[r²SCAN+U] Cs2NiFeO4 in P2221: volume of the unit cell (16 atoms) = 289.4 Å³
[PBEsol+U] SrCo2Ge2 in I4/mmm: volume of the unit cell = 170.0 Å³, number of atoms in the cell = 10, volume per atom = 17.00 Å³
[r²SCAN] SnGe3S4 in R-3m: volume of the unit cell (hexagonal axes) = 498.2 Å³, number of formula units Z = 3
[PET-MAD-S 1.6 (machine-learned potential)] In2SbBi in R3m: volume of the unit cell (hexagonal axes, Z = 3) = 439.1 Å³, volume per atom = 36.59 Å³
[r²SCAN] TiTaAlC in P63mc: volume of the unit cell = 112.1 Å³, number of formula units Z = 2, volume per atom = 14.01 Å³
[HSE] CaAl2O4 in P21/m: volume of the unit cell (Z = 2) = 150.4 Å³, volume per atom = 10.74 Å³
[PET-OMat-S (machine-learned potential)] Hf3Si2 in P4/mbm: volume of the unit cell (10 atoms) = 181.0 Å³
[r²SCAN] W4AuSnC2 in P-6m2: volume of the unit cell = 115.0 Å³, number of formula units Z = 1, volume per atom = 14.38 Å³